Calculated properties

| Crystal | Space group | Theory | Result |
|---|---|---|---|
| TlMgPuO6 | P42nm | DFT-r2SCAN | distance to the convex hull 86 meV per atom; energy of cohesion 4.67 eV per atom; mass density 8.07 g/cc; formation energy per atom including spin-orbit coupling -2.052 eV per atom |
| Rb2Ag2PuS4 | C2/m, monoclinic | r²SCAN+rVV10 | distance to the convex hull 0.0 meV per atom; energy of cohesion 3.90 eV per atom; mass density 5.59 g/cc; formation energy per atom including spin-orbit coupling -1.234 eV per atom |
| KZnInP2 | C2/m | r²SCAN+rVV10 | distance to the convex hull 61 meV per atom; energy of cohesion 2.90 eV per atom; mass density 3.69 g/cc |
| defect pyrochlore silver antimonate | - | DFT-r2SCAN | distance to the convex hull 0.0 meV per atom; energy of cohesion 3.94 eV per atom; mass density 6.78 g/cc; formation energy per atom including spin-orbit coupling -1.140 eV per atom |